Calculated properties

Task: estimate the r²SCAN+rVV10 result for non-crystalline Si67N33 (ρ = 2.565 g/cm³) (remark: a learned potential made the glass).
Answer: E-modulus 163.948 GPa, mean coordination 3.657, average distance between bonded atoms 2.037 angstrom, formation energy per atom (E_form) -0.452 eV atom⁻¹ and hydrostatic stress (compression positive) -2.263 GPa

Task: estimate the r²SCAN+rVV10 result for non-crystalline B62H14N24 (ρ = 2.915 g/cm³) (remark: a learned potential made the glass).
Answer: E-modulus 525.997 GPa, mean coordination 4.859, average distance between bonded atoms 1.648 angstrom, formation energy per atom (E_form) -0.201 eV atom⁻¹ and hydrostatic stress (compression positive) 27.388 GPa

Task: estimate the r²SCAN+rVV10 result for non-crystalline C52H23Si25 (ρ = 2.574 g/cm³) (remark: a learned potential made the glass).
Answer: E-modulus 227.343 GPa, average distance between bonded atoms 1.788 angstrom, formation energy per atom (E_form) 0.259 eV atom⁻¹ and hydrostatic stress (compression positive) 6.708 GPa

Q: What does r²SCAN+rVV10 give for non-crystalline B39H23N27Si11 (ρ = 2.801 g/cm³) (remark: a learned potential made the glass)?
A: The E-modulus is 348.281 GPa, the mean coordination is 4.290, the average distance between bonded atoms is 1.693 angstrom, the formation energy per atom (E_form) is -0.349 eV atom⁻¹ and the hydrostatic stress (compression positive) is 16.119 GPa.